Simulation summary

NaBaAgPbSe4 (space group I-4) / r²SCAN / conventional cell volume (Z = 2) 478.1 Å³
EuAuIn2 (space group #63) / r²SCAN / cell volume V 391.8 Å³ / number of formula units Z 4
Hf3As2Te2 (space group #166) / r2SCAN+rVV10 / cell volume V (hexagonal axes) 518.7 Å³ / number of formula units Z 3 / volume per atom 24.70 Å³
BaCaNiGa (space group R3m) / r2SCAN+rVV10 / unit-cell volume (hexagonal axes, 12 atoms) 369.4 Å³